DFT results

Compound, Space group, lab value, Theory, Result
TlTaO₃, "P3̄1c, #163", -, r²SCAN+rVV10, energy above the convex hull 39 meV per atom; cohesive energy Ec 6.32 eV/atom; ρ_calc 8.55 g cm⁻³; DFT+SOC formation energy -2.439 eV/atom
Ba₃PbTe₄, "Pmmm, #47", -, r²SCAN+rVV10, energy above the convex hull 29 meV per atom; cohesive energy Ec 4.15 eV/atom; ρ_calc 5.72 g cm⁻³; DFT+SOC formation energy -1.648 eV/atom
Pb₃Ga₃Ge₂SbO₁₄, "P321, #150", -, r2SCAN, energy above the convex hull 0.0 meV per atom; cohesive energy Ec 4.69 eV/atom; ρ_calc 6.90 g cm⁻³; DFT+SOC formation energy -1.728 eV/atom
K₂Cu(SO₄)₂·6H₂O, "P2₁/c, #14", "density = 2.224 g/cm³ (cyanochroite, synthetic, specific gravity)", r2SCAN, energy above the convex hull 0.0 meV per atom; cohesive energy Ec 3.88 eV/atom; ρ_calc 2.27 g cm⁻³
Sr₃CaRe₂N₆, "P3̄m1, #164", -, r2SCAN, energy above the convex hull 0.0 meV per atom; cohesive energy Ec 5.21 eV/atom; ρ_calc 5.55 g cm⁻³; DFT+SOC formation energy -0.928 eV/atom
Na₃LiPb₂O₆, "C2/m, #12", -, r2SCAN, energy above the convex hull 0.0 meV per atom; cohesive energy Ec 3.81 eV/atom; ρ_calc 6.51 g cm⁻³; DFT+SOC formation energy -1.478 eV/atom
rubidium tin trichloride, "Pnma, #62", -, r²SCAN+rVV10, energy above the convex hull 1 meV per atom; cohesive energy Ec 3.33 eV/atom; ρ_calc 3.56 g cm⁻³; DFT+SOC formation energy -1.681 eV/atom
K₃CoBr₆, "P2₁/c, #14", -, r²SCAN+U+rVV10, energy above the convex hull 106 meV per atom; ρ_calc 3.44 g cm⁻³
K2OsO2(OH)4, I4/mmm, -, r2SCAN, energy above the convex hull 250 meV per atom; cohesive energy Ec 3.87 eV/atom; ρ_calc 4.41 g cm⁻³; DFT+SOC formation energy -1.094 eV/atom
lithium hafnium chloride, "P3̄1c, #163", -, r²SCAN+rVV10, energy above the convex hull 0.0 meV per atom; cohesive energy Ec 4.16 eV/atom; ρ_calc 3.37 g cm⁻³; DFT+SOC formation energy -2.179 eV/atom
LaGeSbO6, P312, -, r2SCAN, energy above the convex hull 0.0 meV per atom; cohesive energy Ec 5.41 eV/atom; ρ_calc 5.97 g cm⁻³; DFT+SOC formation energy -2.359 eV/atom
Bi₃WO₇, "C2, #5", -, r²SCAN+U, energy above the convex hull 80 meV per atom; ρ_calc 9.38 g cm⁻³
K3Ce3NpS8, R-3m, -, r²SCAN+rVV10, energy above the convex hull 26 meV per atom; cohesive energy Ec 5.09 eV/atom; ρ_calc 3.89 g cm⁻³
stannum indium sulfide, "R3m, #160", -, r2SCAN, energy above the convex hull 19 meV per atom; cohesive energy Ec 3.49 eV/atom; ρ_calc 4.48 g cm⁻³; DFT+SOC formation energy -0.682 eV/atom
K₂GeO₂, "P1̄, #2", -, r2SCAN, energy above the convex hull 51 meV per atom; cohesive energy Ec 3.84 eV/atom; ρ_calc 3.06 g cm⁻³
(H₃O)₂SO₄·6H₂O, "Cc, #9", -, r²SCAN+rVV10, energy above the convex hull 1 meV per atom; cohesive energy Ec 3.68 eV/atom; ρ_calc 1.46 g cm⁻³
Mg4GeSe6, Cc, -, r²SCAN+rVV10, energy above the convex hull 49 meV per atom; cohesive energy Ec 3.62 eV/atom; ρ_calc 3.87 g cm⁻³
Sr2SbH, P4/nmm, -, r²SCAN+rVV10, energy above the convex hull 0.0 meV per atom; cohesive energy Ec 3.35 eV/atom; ρ_calc 4.61 g cm⁻³; DFT+SOC formation energy -1.094 eV/atom
Cs2UAs2S6, C2/m, -, r²SCAN+rVV10, energy above the convex hull 98 meV per atom; cohesive energy Ec 3.91 eV/atom; ρ_calc 4.08 g cm⁻³; DFT+SOC formation energy -1.004 eV/atom
Rb₄CdSb₂, "R3̄m, #166", -, r²SCAN+rVV10, energy above the convex hull 0.0 meV per atom; cohesive energy Ec 1.99 eV/atom; ρ_calc 3.40 g cm⁻³; DFT+SOC formation energy -0.526 eV/atom
Na₂UZrN₄, "P2/m, #10", -, r2SCAN, energy above the convex hull 0.0 meV per atom; cohesive energy Ec 5.35 eV/atom; ρ_calc 6.45 g cm⁻³; DFT+SOC formation energy -1.323 eV/atom
Fr₅Br₄Cl, "Immm, #71", -, r²SCAN+rVV10, energy above the convex hull 56 meV per atom; ρ_calc 5.00 g cm⁻³; DFT+SOC formation energy -1.992 eV/atom
ScInTeSe, "R3m, #160", -, r²SCAN+rVV10, energy above the convex hull 78 meV per atom; cohesive energy Ec 4.17 eV/atom; ρ_calc 5.47 g cm⁻³; DFT+SOC formation energy -1.149 eV/atom
Cs2Nb3O5Cl7, C2/c, -, r²SCAN+rVV10, energy above the convex hull 0.0 meV per atom; cohesive energy Ec 5.06 eV/atom; ρ_calc 3.64 g cm⁻³